## La12ScSn3 [P4/mmm]
r2SCAN meta-GGA results
d ln μ/d ln V of the magnetic moment μ: 5.91
incompressibility K: 38.0 GPa

## magnesium nitride (111) surface [Ia-3], 3 Mg termination above 3 Mg and 6 Mg, from the bulk band edges
r2SCAN meta-GGA results
surface IP: 3.74 eV

## ZrPt4Zn3 [Pmma]
r2SCAN meta-GGA results
Vzz(Zr): -3.85 ×10²¹ V/m²
EFG asymmetry parameter η at the Zr site: 0.02
modulus of the zirconium nuclear quadrupole coupling e²Qq/h: 16.4 MHz
position of the highest-frequency peak in the zirconium NQR spectrum: 4.91 MHz

## PmTa26C27 [P-3m1]
r2SCAN meta-GGA results
mass density: 14.08 g cm⁻³
ΔE vs. competing phases: 28 meV atom⁻¹
density of states at the Fermi level: 0.29 per eV per atom

## CsO4Br [F-43m]
RS-DDH results
calculated minimum direct energy gap: 8.325 eV

## Ca-Mg-Ni compound Ca5MgNi4 [C2/m]
r2SCAN meta-GGA results
C_abs/V of a small sphere in water (400–700 nm): 28 μm²/μm³
C_abs/V of a small sphere in water (700–1350 nm): 8.4 μm²/μm³

## monoclinic BiO2(001) with a hexagonal BeO(11-20) overlayer
r²SCAN+rVV10 results
separation work: 1.11 J/m^2
d_min (film–substrate): 1.63 Å
interface dipole barrier: 0.166 eV

## MnV2(PO4)3 [C2/c]
r²SCAN+U results
remark: has imaginary modes
largest imaginary phonon frequency: -146 cm^-1

## aluminum orthoborate [C2/c]
r²SCAN+U results
calculated Eg (direct): 7.72 eV

## C14 MoBe2
DFT (PBEsol) results
mass density: 6.19 g cm⁻³
ΔE vs. competing phases: -106 meV atom⁻¹
density of states at the Fermi level: 0.33 per eV per atom
observed: density 6.058 g/cm³ (X-ray density)

## AlN/Al0.8125Ga0.1875N on Al0.8125Ga0.1875N(0001)
HSE06 with spin–orbit coupling results
conduction-band edge of the second layer above that of the first layer: -0.365 eV
calculated Eg(first layer): 5.531 eV
calculated Eg(second layer): 5.086 eV

## Li2HfF6 [P-31m], Mg on Li's site
r²SCAN with HSE06 band edges results
remark: further charges may be stable
charge-state transition level (+1/0) referenced to the VBM: 7.85 eV
donor ionization energy (+1/0): 2.06 eV

## La3Co2B2N3 [I4/mmm]
r2SCAN meta-GGA results
lanthanum 5d density of states at the Fermi energy per eV per lanthanum atom: 0.21
lanthanum 4f density of states at the Fermi energy per eV per lanthanum atom: 0.028
cobalt 3d density of states at the Fermi energy per eV per cobalt atom: 0.42
boron 2p density of states at the Fermi energy per eV per boron atom: 0.22
nitrogen 2p density of states at the Fermi energy per eV per nitrogen atom: 0.051

## strontium gallium telluride SrGa2Te4 [Cccm], at T = 600 K
r²SCAN+rVV10 results
100 × F_cubic/F_harmonic at classical thermal displacements: 27
percentage contribution of four-phonon processes to the scattering of heat-carrying phonons: 13
coherence contribution to lattice thermal conductivity in percent: 12

## bixbyite indium(III) oxide (110) surface [Ia-3], InO2 termination above In2O2, from the bulk band edges
r2SCAN meta-GGA results
surface electron affinity χ: 4.69 eV
observed: In2O3 (Ia-3): surface electron affinity 4.5 eV

## C24H19NO5S [P1]
r²SCAN+rVV10 results
bulk elastic modulus: 13 GPa